formula	space group	system	functional	result
BaPt2P3	P21/c, no. 14	at T = 300 K	r2SCAN meta-GGA	frequency below which phonons contribute 50% of κL in 100 nm grains 81 cm^-1; frequency below which phonons contribute 90% of κL in 100 nm grains 158 cm^-1
Ca2SiS4 (calcium thiosilicate)	Pnma, no. 62	at T = 300 K	r2SCAN meta-GGA	frequency below which phonons contribute 50% of κL in 100 nm grains 68 cm^-1; frequency below which phonons contribute 90% of κL in 100 nm grains 168 cm^-1
A-site-ordered spinel CuGaCr4S8	-	at T = 600 K	r2SCAN meta-GGA	frequency below which phonons contribute 50% of κL in 100 nm grains 74 cm^-1; frequency below which phonons contribute 90% of κL in 100 nm grains 164 cm^-1
Sm2O3	P-3m1	at 300 K	r2SCAN meta-GGA	frequency below which phonons contribute 50% of κL in 100 nm grains 91 cm^-1; frequency below which phonons contribute 90% of κL in 100 nm grains 357 cm^-1
MgZrN2	R-3m, no. 166	at T = 600 K	r2SCAN meta-GGA	frequency below which phonons contribute 50% of κL in 100 nm grains 152 cm^-1; frequency below which phonons contribute 90% of κL in 100 nm grains 395 cm^-1
FeSc2SnO6	P1, no. 1	at T = 600 K	r2SCAN+U	frequency below which phonons contribute 50% of κL in 100 nm grains 86 cm^-1; frequency below which phonons contribute 90% of κL in 100 nm grains 230 cm^-1
Y2MnPdO6	P21/c	at 300 K	r2SCAN+U	frequency below which phonons contribute 50% of κL in 100 nm grains 80 cm^-1; frequency below which phonons contribute 90% of κL in 100 nm grains 239 cm^-1
SrLa2Se4	I-42d	at 300 K	r2SCAN+rVV10	frequency below which phonons contribute 50% of κL in 100 nm grains 55 cm^-1; frequency below which phonons contribute 90% of κL in 100 nm grains 137 cm^-1
Sr2Ga2S5	Pbca, no. 61	at T = 600 K	r2SCAN meta-GGA	frequency below which phonons contribute 50% of κL in 100 nm grains 35 cm^-1; frequency below which phonons contribute 90% of κL in 100 nm grains 88 cm^-1
TbCuS2	P21/c	at 300 K	r2SCAN meta-GGA	frequency below which phonons contribute 50% of κL in 100 nm grains 46 cm^-1; frequency below which phonons contribute 90% of κL in 100 nm grains 126 cm^-1
ZnPdO3	R-3	at 300 K	r2SCAN meta-GGA	frequency below which phonons contribute 50% of κL in 100 nm grains 88 cm^-1; frequency below which phonons contribute 90% of κL in 100 nm grains 208 cm^-1
Sr2YMn3O8	P4/mmm, no. 123	at T = 300 K	r2SCAN+U	frequency below which phonons contribute 50% of κL in 100 nm grains 120 cm^-1; frequency below which phonons contribute 90% of κL in 100 nm grains 460 cm^-1
InAlWO6	P-31c, no. 163	at T = 600 K	r2SCAN meta-GGA	frequency below which phonons contribute 50% of κL in 100 nm grains 80 cm^-1; frequency below which phonons contribute 90% of κL in 100 nm grains 258 cm^-1
YSc2N3	Immm, no. 71	at T = 600 K	r2SCAN meta-GGA	frequency below which phonons contribute 50% of κL in 100 nm grains 147 cm^-1; frequency below which phonons contribute 90% of κL in 100 nm grains 373 cm^-1
VF2 (vanadium(II) fluoride)	P42/mnm, no. 136	at T = 600 K	r2SCAN+U	frequency below which phonons contribute 50% of κL in 100 nm grains 113 cm^-1; frequency below which phonons contribute 90% of κL in 100 nm grains 243 cm^-1
Nb3SBr7	P3m1, no. 156	at T = 600 K	r2SCAN+rVV10	frequency below which phonons contribute 50% of κL in 100 nm grains 43 cm^-1; frequency below which phonons contribute 90% of κL in 100 nm grains 92 cm^-1
Cu2AlBSe4	I-4, no. 82	at T = 300 K	r2SCAN meta-GGA	frequency below which phonons contribute 50% of κL in 100 nm grains 50 cm^-1; frequency below which phonons contribute 90% of κL in 100 nm grains 125 cm^-1
urusovite CuAlO(AsO4)	-	at T = 600 K	r2SCAN meta-GGA	frequency below which phonons contribute 50% of κL in 100 nm grains 63 cm^-1; frequency below which phonons contribute 90% of κL in 100 nm grains 244 cm^-1
WMoTe4	P-6m2, no. 187	at T = 300 K	r2SCAN+rVV10	frequency below which phonons contribute 50% of κL in 100 nm grains 62 cm^-1; frequency below which phonons contribute 90% of κL in 100 nm grains 99 cm^-1
Na2Dy2B2TeO10	P21/c, no. 14	at T = 300 K	r2SCAN meta-GGA	frequency below which phonons contribute 50% of κL in 100 nm grains 63 cm^-1; frequency below which phonons contribute 90% of κL in 100 nm grains 205 cm^-1
In7Te10	R32, no. 155	at T = 300 K	r2SCAN+rVV10	frequency below which phonons contribute 50% of κL in 100 nm grains 17 cm^-1; frequency below which phonons contribute 90% of κL in 100 nm grains 51 cm^-1
delafossite CuCoO2	R-3m	at 600 K	r2SCAN+U	frequency below which phonons contribute 50% of κL in 100 nm grains 200 cm^-1; frequency below which phonons contribute 90% of κL in 100 nm grains 340 cm^-1
CoAsO4	I41md, no. 109	at T = 300 K	r2SCAN+U	frequency below which phonons contribute 50% of κL in 100 nm grains 161 cm^-1; frequency below which phonons contribute 90% of κL in 100 nm grains 342 cm^-1
Ba3(BO3)As	P63/mmc, no. 194	at T = 300 K	r2SCAN meta-GGA	frequency below which phonons contribute 50% of κL in 100 nm grains 50 cm^-1; frequency below which phonons contribute 90% of κL in 100 nm grains 225 cm^-1
NdTa7O19	P-6c2	at 300 K	r2SCAN meta-GGA	frequency below which phonons contribute 90% of κL in 100 nm grains 310 cm^-1
Cu2WO5	C2/m, no. 12	at T = 300 K	r2SCAN meta-GGA	frequency below which phonons contribute 50% of κL in 100 nm grains 47 cm^-1; frequency below which phonons contribute 90% of κL in 100 nm grains 269 cm^-1
CoCrSe2	Pmm2, no. 25	at T = 600 K	r2SCAN+rVV10	frequency below which phonons contribute 50% of κL in 100 nm grains 52 cm^-1; frequency below which phonons contribute 90% of κL in 100 nm grains 118 cm^-1
CuSb3(PO4)6	R3, no. 146	at T = 600 K	r2SCAN meta-GGA	frequency below which phonons contribute 50% of κL in 100 nm grains 63 cm^-1; frequency below which phonons contribute 90% of κL in 100 nm grains 277 cm^-1
MgCdSe2	Pmc21, no. 26	at T = 300 K	r2SCAN+rVV10	frequency below which phonons contribute 50% of κL in 100 nm grains 46 cm^-1; frequency below which phonons contribute 90% of κL in 100 nm grains 110 cm^-1
Ba5Sb2O2	P4/mmm, no. 123	at T = 300 K	r2SCAN+rVV10	frequency below which phonons contribute 50% of κL in 100 nm grains 45 cm^-1; frequency below which phonons contribute 90% of κL in 100 nm grains 187 cm^-1
BaCuTe2O7	Ama2, no. 40	at T = 600 K	r2SCAN meta-GGA	frequency below which phonons contribute 50% of κL in 100 nm grains 59 cm^-1; frequency below which phonons contribute 90% of κL in 100 nm grains 328 cm^-1
BaPtGeO6	P312, no. 149	at T = 600 K	r2SCAN meta-GGA	frequency below which phonons contribute 50% of κL in 100 nm grains 59 cm^-1; frequency below which phonons contribute 90% of κL in 100 nm grains 164 cm^-1